{"compound": "CsRbLa2O4", "space_group": "P-6m2", "method": "SevenNet-0 (machine-learned potential)", "formation enthalpy [eV/atom]": -2.64}